Calculated properties

[r²SCAN] Re2FeGe5 (P-4n2): net spin moment = 0.00 Bohr magnetons per atom
[r²SCAN] Ca2Ag17 (R-3m): net spin moment = 0.00 Bohr magnetons per atom
[r²SCAN] Gd2Mn2O5S2 (I4/mmm): net spin moment = 0.00 Bohr magnetons per atom
[r²SCAN] PbCuHgO4 (Imma): net spin moment = 0.00 Bohr magnetons per atom